Computed values

MACE-MPA-0 (machine-learned potential) run on NbTiO4 [R-3m, No. 166] finished: unit-cell volume (hexagonal axes, 18 atoms) = 183.5 Å³
optB88-vdW run on CsCl-type RuHf finished: volume of the conventional unit cell (Z = 1) = 34.11 Å³, volume per atom = 17.05 Å³
r2SCAN+rVV10 run on ordered Cs0.5Li1.5Si2O5 [C2/m, No. 12] finished: conventional cell volume = 495.0 Å³, number of atoms in the cell = 36
r2SCAN run on Ti2SeS2 [Immm] finished: cell volume (Z = 2) = 185.2 Å³